First-principles data

## tetragonal IrTi
DFT-PBEsol results
unit cell volume: 29.22 Å³
number of formula units Z: 1

## SnPtSe4 (tin platinum selenide) in P-3m1
PBE+D3(BJ) results
unit cell volume: 135.3 Å³
number of atoms in the cell: 6
volume per atom: 22.55 Å³

## K3VO4 (potassium vanadium oxide) in Pnma
DFT (r2SCAN) results
cell volume V (32 atoms): 536.3 Å³

## InBiSe2S in R3m
r2SCAN+rVV10 results
unit cell volume (hexagonal axes, Z = 3): 392.1 Å³